NbW3Mo [Fmm2] | r2SCAN | cell volume V (Z = 4) 324.9 Å³